Calculated properties

[r2SCAN] L10 AuFe: cell volume V = 30.12 Å³, number of atoms in the cell = 2
[rev-vdW-DF2] Pt2SSe3 (P3m1): unit cell volume (6 atoms) = 119.4 Å³
[HSE06] MgB4 (Pnma): volume of the unit cell (20 atoms) = 176.6 Å³, volume per atom = 8.830 Å³
[PBEsol] tetragonal Zn3RuHf4 (P4/mmm): conventional cell volume (Z = 1) = 136.7 Å³, volume per atom = 17.09 Å³
[PBE+U] tetragonal FeMgO2 (I4_1/amd): unit cell volume = 327.4 Å³, number of atoms in the cell = 32
[PBEsol] Ru3CoNi4 (P2/m): volume of the conventional unit cell = 92.72 Å³, number of atoms in the cell = 8
[r2SCAN] tetragonal Fe2YBaO5 (P4/mmm) (remark: doubtful): conventional cell volume = 114.8 Å³, number of formula units Z = 1
[r²SCAN+rVV10] monoclinic PtCoSe4 (P2/m): unit cell volume (Z = 1) = 114.2 Å³
[r2SCAN] rhombohedral Al4NPAs2 (R3m): volume of the unit cell (hexagonal axes) = 453.7 Å³, number of formula units Z = 3
[r2SCAN] orthorhombic La2Li2Ge3 (Cmcm): cell volume (28 atoms) = 609.0 Å³
[HSE06] cubic GaAlY6CN (F-43m): cell volume (Z = 4) = 887.6 Å³
[PBEsol] AlGaZnO4 (Imma): cell volume V = 278.4 Å³, number of atoms in the cell = 28
[revPBE] rhombohedral TiSnC2 (R-3m): unit cell volume (hexagonal axes) = 145.3 Å³, number of atoms in the cell = 12
[MACE-MPA-0 (machine-learned potential)] trigonal GaNaO2 (P3m1): volume of the unit cell = 54.92 Å³, number of atoms in the cell = 4
[PET-OMat-S (machine-learned potential)] trigonal YLaO3 (P-3m1): volume of the unit cell (10 atoms) = 151.9 Å³
[PBEsol+D3] BeZnS2 (Pmn21): volume of the unit cell = 129.8 Å³, number of formula units Z = 2